First-principles data

Task: estimate the DFT-LDA result for ZrAsP (P4/nmm).
Answer: unit-cell volume 104.4 Å³ and number of formula units Z 2

Q: What does optB88-vdW give for SbPS4 (I-4)?
A: The unit-cell volume is 300.6 Å³ and the number of formula units Z is 2.

Task: estimate the DFT-LDA result for Ca2NbSnO6 (P4/mmm).
Answer: cell volume (Z = 1) 127.0 Å³ and volume per atom 12.70 Å³

Q: What does vdW-DF3-opt2 give for Mg2STe (P3m1)?
A: The unit cell volume (8 atoms) is 222.8 Å³ and the volume per atom is 27.85 Å³.

Task: estimate the r2SCAN meta-GGA result for La4CuGaAs2F2 (P-6m2).
Answer: unit cell volume (Z = 2) 471.6 Å³

Task: estimate the DFT (PBEsol) result for AlLa (Pm-3m).
Answer: unit cell volume (2 atoms) 52.82 Å³ and volume per atom 26.41 Å³

Q: What does r²SCAN+D3(BJ) give for BiSbTe3 (C2/m)?
A: The unit cell volume (20 atoms) is 678.5 Å³ and the volume per atom is 33.93 Å³.

Task: estimate the GFN1-xTB (tight binding) result for NbWS4 (Cm).
Answer: volume of the unit cell (Z = 2) 195.6 Å³

Q: What does PET-OMAD-S (machine-learned potential) give for Zr2IrP (P21/m)?
A: The unit-cell volume is 141.1 Å³ and the number of formula units Z is 2.

Q: What does rev-vdW-DF2 give for WC (R3m)?
A: The volume of the conventional unit cell (hexagonal axes, 12 atoms) is 125.6 Å³.

Q: What does r2SCAN meta-GGA give for BaSr11V24O72 (Pm)?
A: The cell volume (108 atoms) is 1358 Å³.

Q: What does DFT (PBEsol) give for Rb2H2Se (C2/c)?
A: The volume of the unit cell is 501.0 Å³, the number of formula units Z is 4 and the volume per atom is 25.05 Å³.